Computed values

1. potassium palladium arsenide (K2PdAs2) (Cmcm, #63): r²SCAN+rVV10 11 component of the elastic stiffness tensor in Voigt notation 42.9 GPa, 12 component of the elastic stiffness tensor in Voigt notation 17.4 GPa, 13 component of the elastic stiffness tensor in Voigt notation 7.6 GPa, 22 component of the elastic stiffness tensor in Voigt notation 35.5 GPa, 23 component of the elastic stiffness tensor in Voigt notation 24.1 GPa, 33 component of the elastic stiffness tensor in Voigt notation 56.8 GPa
2. intermetallic Y2PdAl (P4/mmm, #123): DFT (r2SCAN) 11 component of the elastic stiffness tensor in Voigt notation 118 GPa, 12 component of the elastic stiffness tensor in Voigt notation 58.7 GPa, 13 component of the elastic stiffness tensor in Voigt notation 66.3 GPa, 33 component of the elastic stiffness tensor in Voigt notation 82.7 GPa, 44 component of the elastic stiffness tensor in Voigt notation 40.7 GPa, 66 component of the elastic stiffness tensor in Voigt notation 51.0 GPa
3. Au2SiTe3 (Cc, #9): r²SCAN+rVV10 44 component of the elastic stiffness tensor in Voigt notation 24.2 GPa, 55 component of the elastic stiffness tensor in Voigt notation 10.7 GPa, 66 component of the elastic stiffness tensor in Voigt notation 16.1 GPa, 15 component of the elastic stiffness tensor in Voigt notation 3.9 GPa, 25 component of the elastic stiffness tensor in Voigt notation 0.1 GPa, 35 component of the elastic stiffness tensor in Voigt notation 3.6 GPa
4. Cr3S2Se2 (C2/m, #12): DFT (r2SCAN) 44 component of the elastic stiffness tensor in Voigt notation 33.6 GPa, 55 component of the elastic stiffness tensor in Voigt notation 29.7 GPa, 66 component of the elastic stiffness tensor in Voigt notation 38.8 GPa, 15 component of the elastic stiffness tensor in Voigt notation -3.9 GPa, 25 component of the elastic stiffness tensor in Voigt notation -5.0 GPa, 35 component of the elastic stiffness tensor in Voigt notation -9.3 GPa